When the (100) surface of Mn3FeB4 [Pm] (ending in MnB over MnB and FeB) is calculated with r²SCAN, the work function is 4.67 eV.